Calculated properties

orthorhombic InAl2N3 (Cmc2_1), Al 2p core level, reference: aluminium, in space group 225 / r2SCAN / binding energy from the valence band top 71.20 eV / binding energy shift -1.50 eV / initial state part of the shift -3.23 eV / screening part of the shift 1.73 eV